Computed values

* ZrTi3O8 (#65): DFT (PBEsol) cell volume V 261.8 Å³, number of formula units Z 2
* ZrGe2O6 (#162): HSE06 hybrid DFT unit cell volume (Z = 1) 93.50 Å³
* Tl6PbBr8 (#148): r²SCAN+rVV10 unit cell volume (hexagonal axes) 1581 Å³, number of atoms in the cell 45
* Au2Ag3 (#71): EAM (force field) unit cell volume 167.8 Å³, number of atoms in the cell 10
* SrPtAs2O5 (#62): r2SCAN meta-GGA unit cell volume (36 atoms) 603.0 Å³
* UB2O6 (C2/c): r²SCAN+rVV10 unit cell volume 447.8 Å³, number of atoms in the cell 36, volume per atom 12.44 Å³
* CsPO2H2 (Pnma): HSE06 hybrid DFT cell volume (Z = 4) 471.2 Å³
* copper(II) sulfide (#156): HSE06 hybrid DFT conventional cell volume 279.8 Å³, number of atoms in the cell 16, volume per atom 17.49 Å³
* KAgV2Te2O12 (#8): r²SCAN+U conventional cell volume (36 atoms) 527.8 Å³
* Zr2Sn (P63/mmc): DFT (PBEsol) unit cell volume 128.6 Å³, number of formula units Z 2
* quartz (silica) (#154): non-SCC DFTB (tight binding) conventional cell volume (9 atoms) 110.7 Å³
* Hg2PBr (#160): DFT-LDA volume of the unit cell (hexagonal axes, Z = 3) 337.7 Å³